Simulation summary

## AlZrSiN (space group P63mc)
MACE-MPA-0 (machine-learned potential) results
remark: doubtful: it relaxed to a cell whose proportions differ from the given one's by over 8%
unit-cell volume: 111.7 Å³
number of formula units Z: 2

## Fe4 La1 P12 (space group #204)
MS2 results
unit-cell volume: 471.5 Å³
number of atoms in the cell: 34
volume per atom: 13.87 Å³

## Al1 Li1 Si1 (space group #129)
GGA-PBEsol results
unit-cell volume (Z = 2): 104.6 Å³

## As1 Ga3 Sb2 (space group #8)
r²SCAN results
unit-cell volume: 262.8 Å³
number of formula units Z: 2

## F6 Rh1 Y1 (space group #148)
r²SCAN results
unit-cell volume (hexagonal axes): 351.8 Å³
number of atoms in the cell: 24

## Ca1 Cu1 Ge1 Si2 (space group #107)
GGA-PBEsol results
unit-cell volume: 172.7 Å³
number of atoms in the cell: 10
volume per atom: 17.27 Å³

## OsC3O3I3 (space group P-1)
r²SCAN+D3 results
unit-cell volume: 493.0 Å³
number of formula units Z: 2

## TaNi3 (space group P63/mmc)
MACE-MPA-0 (machine-learned potential) results
unit-cell volume (8 atoms): 98.52 Å³

## C2 Mn4 P1 Se1 (space group #187)
r²SCAN results
unit-cell volume: 92.60 Å³
number of formula units Z: 1
volume per atom: 11.57 Å³

## Co3 Si1 (space group #221)
SCAN results
unit-cell volume: 43.87 Å³
number of formula units Z: 1
volume per atom: 10.97 Å³

## Cd3 Mg1 S10 Zn6 (space group #6)
r²SCAN results
unit-cell volume: 430.6 Å³
number of atoms in the cell: 20

## Pd3 Se5 Te1 (space group #146)
rev-vdW-DF2 results
unit-cell volume (hexagonal axes, 27 atoms): 579.1 Å³
volume per atom: 21.45 Å³

## Al1 Cr6 Si1 (space group #123)
r²SCAN results
remark: doubtful
unit-cell volume (8 atoms): 101.9 Å³
volume per atom: 12.74 Å³

## Al1 Cu2 Ga1 Te4 (space group #82)
PBEsol+U results
unit-cell volume: 430.4 Å³
number of formula units Z: 2

## wurtzite-derived BeSiN2
vdW-DF-cx results
unit-cell volume (16 atoms): 134.7 Å³

## VCr2C (space group Cmcm)
r²SCAN results
unit-cell volume (Z = 4): 157.8 Å³
volume per atom: 9.860 Å³